Calculated properties

SrCu2O2 (I41/amd), +3% biaxial strain in the (100) plane by DFT (PBEsol) (remark: doubtful) -> average in-plane stress (tensile positive) 4.718 GPa